Crystal & Space group & System & Theory & Result \\
\hline
Ca2MgS3 & Cc & on the lattice of Ca2MgSe3 & r²SCAN & lowest q = 0 optical phonon frequency ν_opt (minus sign if imaginary) 71.84 cm⁻¹; orientationally averaged electronic relative permittivity εr,∞ 3.463; n_avg (long-wavelength limit, mean over directions) 1.861 \\
GaIn4As4Sb & R3m & - & PET-OMat-S (machine-learned potential) & lowest q = 0 optical phonon frequency ν_opt (minus sign if imaginary) 26.39 cm⁻¹ \\
Ag5Cu3 & C2/m & - & MEAM (force field) & lowest q = 0 optical phonon frequency ν_opt (minus sign if imaginary) 61.70 cm⁻¹ \\
Al2STe2 & I4_1md & - & DFT-LDA & lowest q = 0 optical phonon frequency ν_opt (minus sign if imaginary) 36.49 cm⁻¹ \\
BiRhSe & P2_13 & - & GGA-PBEsol & lowest q = 0 optical phonon frequency ν_opt (minus sign if imaginary) 74.95 cm⁻¹; mean κ_lat (T = 300 K) 11.42 W/m-K; mean κ_lat of the monoisotopic crystal at room temperature 11.60 W/m-K \\
Hg4Se3S & Amm2 & pressurized to 3 GPa & r²SCAN & lowest q = 0 optical phonon frequency ν_opt (minus sign if imaginary) -27.67 cm⁻¹ \\
Zn4MgSe5 & I-4 & - & GGA-PBEsol & lowest q = 0 optical phonon frequency ν_opt (minus sign if imaginary) 72.22 cm⁻¹; orientationally averaged electronic relative permittivity εr,∞ 6.763; n_avg (long-wavelength limit, mean over directions) 2.600; Δn (ne − no) -0.002 \\
AgLaMgCa & P4mm & - & GGA-PBEsol & lowest q = 0 optical phonon frequency ν_opt (minus sign if imaginary) 86.11 cm⁻¹; ρab (phonon-limited, 300 K) 39.06 μΩ-cm; ρc (phonon-limited, 300 K) 97.51 μΩ-cm; electron-phonon mass enhancement parameter λ 0.526; 300 K electron mean free path 3.926 nm \\
Sn3Co2Mn & Cmmm & (100) plane strained biaxially by +2% & PET-OMat-S (machine-learned potential) & lowest q = 0 optical phonon frequency ν_opt (minus sign if imaginary) 74.12 cm⁻¹ \\
Hf3S5Te & P31m & - & vdW-DF-C09 & lowest q = 0 optical phonon frequency ν_opt (minus sign if imaginary) 56.95 cm⁻¹ \\
B5AlAs2Sb4 & P3m1 & - & GGA-PBEsol & lowest q = 0 optical phonon frequency ν_opt (minus sign if imaginary) 26.72 cm⁻¹ \\
Al3As2Sb & I-4m2 & - & GGA-PBEsol & lowest q = 0 optical phonon frequency ν_opt (minus sign if imaginary) 67.84 cm⁻¹; mean κ_lat (T = 300 K) 33.32 W/m-K; lattice thermal conductivity perpendicular to the c axis at room temperature 37.26 W/m-K; mean κ_lat of the monoisotopic crystal at room temperature 33.74 W/m-K \\